Calculated properties

| Formula | Space group | Theory | Result |
|---|---|---|---|
| HgCd<sub>2</sub>MgSe<sub>4</sub> | Pmm2 | MACE-MPA-0 (machine-learned potential) | unit cell volume 237.3 Å³; number of atoms in the cell 8 |
| Ga4TeSe2S | R3m | CHGNet 0.3.0+D3(BJ) (machine-learned potential) | unit cell volume (hexagonal axes) 573.6 Å³; number of formula units Z 3; volume per atom 23.90 Å³ |
| In<sub>3</sub>B<sub>2</sub>As<sub>4</sub>Sb | Cm | DFT-r2SCAN | unit cell volume 457.0 Å³; number of atoms in the cell 20 |
| PbSi2N4 | Pm | GFN1-xTB (tight binding) | unit cell volume (Z = 2) 178.1 Å³; volume per atom 12.72 Å³ |